Calculated properties

Q: What does r2SCAN+rVV10 give for Bi6SrBa3Se13 (#11)?
A: The hull distance is 0.0 meV per atom, the cohesive energy per atom is 3.73 eV per atom, the volumetric mass density is 6.64 g/cc and the ΔH_f (incl. SOC) is -1.095 eV per atom.